{"compound": "SrIn2O4", "space_group": "Pnma", "system": "at 300 K", "method": "DFT-r2SCAN", "frequency at which the normalised accumulated lattice thermal conductivity reaches 50% [cm⁻¹]": 72, "frequency at which the normalised accumulated lattice thermal conductivity reaches 90% [cm⁻¹]": 165}